Computed values

K3TaTe4 (P-421c) by GGA-PBE → net magnetic moment 0.00 μB per formula unit
RbVS2 (R-3m) by TASK (remark: another spin order may be lower) → magnetic moment per formula unit 2.00 μB
ScClF2 (P4/mmm) by HSE06+D3 → total spin moment 0.00 μB per formula unit
UO2Cl (P21/m) by r2SCAN+rVV10 → total magnetic moment 0.00 μB/formula unit
Co3Cu2Ni (C2/m) by SOGGA11 (remark: another spin order may be lower) → net magnetic moment 5.02 μB/formula unit
indium oxide fluoride (Fddd) by GGA-PBEsol → magnetic moment per formula unit 0.00 μB
SrNi2V2O8 (I41cd) by r2SCAN+U → total magnetic moment 0.00 μB per formula unit
RbCo2PdBr8 (P-1) by r2SCAN+U+rVV10 → net magnetic moment 5.00 μB/formula unit
CeOCl2 (P63/mmc) by HSE06+D3 → net magnetic moment 0.00 μB per formula unit
Cu2MgWO6 (R3) by GGA-PBEsol (remark: another spin order may be lower) → total magnetic moment 1.99 μB per formula unit
DyCd2 (P6/mmm) by BEEF-vdW (remark: other calculations of this phase find no net moment) → total spin moment 4.63 μB per formula unit
FeCoPd4Ni10 (C2/m) by HSE (remark: another spin order may be lower) → net magnetic moment 14.97 μB/formula unit
LiLaTi2O6 (Cmcm) by r²SCAN → magnetic moment per formula unit 0.00 μB
NbNi8 (I4/mmm) by BEEF-vdW → net magnetic moment 0.88 μB per formula unit
MnZnSb2O7 (C2) by DFT-LDA (remark: another spin order may be lower) → total spin moment 4.96 μB per formula unit
La2Pd2Cd (P4/mbm) by r2SCAN+rVV10 → magnetic moment 0.00 μB per formula unit
SbP8 (C2/m) by r2SCAN+rVV10 → magnetic moment per formula unit 0.00 μB
RbCeSiS4 (P21) by r2SCAN+rVV10 → magnetic moment 1.00 μB/formula unit
lithium nitridoferrate(III) (Ibam) by r2SCAN+rVV10 → total spin moment 0.00 μB per formula unit
YTi6Cl16 (Pnnm) by r2SCAN+rVV10 (remark: the magnetic order is undecided) → magnetic moment 1.00 μB per formula unit
La2TiMnO6 (Fm-3m) by AM05 (remark: other calculations of this phase find no net moment) → total spin moment 1.00 μB per formula unit
BaCuNbS4 (I-4) by r²SCAN → total spin moment 0.00 μB/formula unit
double perovskite cesium sodium scandium chloride by HSE06+D3 → net moment 0.00 μB/formula unit
Sc3MgIr4 (Im-3m) by r²SCAN → total magnetic moment per formula unit 0.00 μB